| crystal | symmetry | case | method | result |
|---|---|---|---|---|
| MgGeAs2O8 | C2/m | - | HSE06 | calculated band gap 3.96 eV |
| CoFeSbO6 | P-31c | - | r²SCAN+U | m_n* parallel to the (001) plane 0.99 m₀; effective electron mass in the c direction 2.5 m₀ |
| Sr2Al2SiO7 | P21 | - | r²SCAN | electronic contribution to the dielectric constant 2.79; ε_ionic 4.78; optical index n 1.67; birefringence Δn 0.002; optical reflectivity at photon energies below E_g 0.063; electronic polarizability 14.5 Å³ per formula unit |
| AgMg2InTe4 | I-42m | temperature: 300 | r²SCAN | largest eigenvalue of κ_lat (r2SCAN, phonon BTE, T = 300 K) 2.84 W/(m K); Tr(κ_L)/3 of the isotopically pure material at room temperature (BTE, r2SCAN functional) 2.82 W/(m K); r2SCAN BTE 4ph share of heat-carrying phonon scattering at room temperature 27.7 %; Λ at κ_cum/κ_L = 0.5 (r2SCAN phonon BTE, 300 K) 98.5 nm; lattice thermal conductivity along the a axis at room temperature from the Boltzmann transport equation with r2SCAN 2.84 W/(m K); component of the lattice thermal conductivity tensor along b at room temperature (DFT-r2SCAN, BTE) 2.84 W/(m K) |
| Ca3Pd2As4 | C2/m | - | r²SCAN | Pd 4d PDOS per atom integrated over occupied states 9.4; centre of gravity of the occupied Pd 4d states with respect to the Fermi energy -3.20 eV; As 4s PDOS per atom integrated over occupied states 1.7; centre of gravity of the occupied As 4s states with respect to the Fermi energy -11.24 eV; As 4p PDOS per atom integrated over occupied states 4.0; centre of gravity of the occupied As 4p states with respect to the Fermi energy -3.28 eV |
| Ag5Sb | Cmmm | - | r²SCAN | average Bader volume per Ag atom 17.8 Å3; average Bader volume per Sb atom 22.9 Å3 |
| Sc2Co2Sn | Immm | - | r²SCAN | slope of ln(magnetic moment) vs. ln(volume) 3.14; bulk modulus 97.8 GPa |
| Hf2Al(101) surface | I4/mcm | Hf termination above Al | r²SCAN | tensile surface stress τ averaged over in-plane directions 2.1 N/m |